First-principles data

Within DFT-r2SCAN, V$_2$FePt$_2$ (C2/m) is found to have a total spin moment per formula unit of 0.46 μB.
LiTmTa5 (P4mm) was studied in DFT-r2SCAN (remark: 4f moments left out), where its magnetic moment per formula unit equals 0.00 μB.
Sr$_2$FeRhO$_4$ (I4/mmm) was studied in DFT-r2SCAN, where its magnetic moment equals 5.00 μB/formula unit.
Within DFT-r2SCAN, CsNaCa$_6$Ge$_2$As$_2$ (P2/m) is found to have a net moment per formula unit of 0.00 μB.
K3Na3PuI8 (R-3m) was studied in r2SCAN+U, where its magnetic moment per formula unit equals 6.0 μB.
Within DFT-PBEsol, Cs$_4$NiO$_4$ (C2/m) (remark: another spin order may be lower) is found to have a magnetic moment of 2.00 μB per formula unit.
Within DFT-r2SCAN, Na3Np2TiS6 (C2/m) is found to have a total spin moment of 9.0 μB per formula unit.
LaCuPO (P4/nmm) was studied in DFT-r2SCAN, where its total magnetic moment per formula unit equals 0.00 μB.
RuO$_2$F$_2$ (Cmce) was studied in HSE06+D3, where its magnetic moment equals 0.00 μB per formula unit.
Ba$_2$Sr(AsO$_4$)$_2$ (R$\bar{3}$m) was studied in DFT-r2SCAN, where its net magnetic moment equals 0.00 μB per formula unit.
Within PBEsol+U, SmCoSb$_2$ (P4/nmm) (remark: another spin order may be lower) is found to have a total magnetic moment of 6.60 μB per formula unit.
Ca$_4$Cu$_3$Be$_5$ (P$\bar{6}$m2) was studied in DFT-r2SCAN, where its magnetic moment per formula unit equals 0.00 μB.
Within optB86b-vdW, KZnAs (P6$_3$/mmc) is found to have a total magnetic moment per formula unit of 0.00 μB.
Within DFT-HSE06, MnZrO3 (R-3) is found to have a magnetic moment of 0.00 μB per formula unit.
Cs$_3$Li$_2$GeAs$_3$ (R32) was studied in r2SCAN+rVV10, where its total spin moment equals 0.00 μB/formula unit.
Sr3GeO5 (I4cm) was studied in DFT-r2SCAN, where its magnetic moment equals 0.00 μB per formula unit.
BaCdO$_2$ (Cmcm) was studied in DFT-r2SCAN, where its magnetic moment equals 0.00 μB/formula unit.
Within r2SCAN+U, Sr2Co2O5 (C2) is found to have a net magnetic moment of 0.00 μB/formula unit.
Within DFT (LDA), LaMnSi (P4/nmm) is found to have a magnetic moment per formula unit of 1.85 μB.
neptunium mononitride (NpN) (P6$_3$/mmc) was studied in DFT-HSE06 (remark: another spin order may be lower), where its magnetic moment equals 4.00 μB/formula unit.
Within DFT-r2SCAN, MgB$_2$C$_2$ (Pnnm) is found to have a magnetic moment of 0.00 μB per formula unit.
Pd$_{14}$PtZn (Amm2) was studied in DFT-r2SCAN, where its net magnetic moment equals 4.97 μB per formula unit.
Within DFT-r2SCAN, CeCuOTe (P4/nmm) (remark: another spin order may be lower) is found to have a magnetic moment of 1.0 μB per formula unit.
CrGe$_3$ (P4$_2$/mnm) was studied in DFT-r2SCAN, where its net moment equals 0.00 μB/formula unit.